Computed values

We ran r2SCAN's bands fitted to HSE06's (with spin-orbit coupling) on ordered Tl2SiTe2.5Se0.5 (space group P-1, #2) and found that its E_g used (HSE06+SOC) is 1.11 eV.
When K3Se2S (space group P-62m, #189) is calculated with r2SCAN's bands fitted to HSE06's (with spin-orbit coupling), the E_g used (HSE06+SOC) is 1.61 eV.
We ran r2SCAN's bands fitted to HSE06's (with spin-orbit coupling) on Cu2ZnSiSe2S2 (space group Pc, #7) (temperature: 600, bands: hse06, carriers: holes, doping: 19) and found that its E_g used (HSE06+SOC) is 2.51 eV.